First-principles data

1. monoclinic Sb3O4Cl [P2/c]: r²SCAN E_hull 4 meV per atom, cohesive energy per atom 3.91 eV/atom, mass density 5.26 g cm⁻³, formation energy per atom including spin-orbit coupling -1.357 eV/atom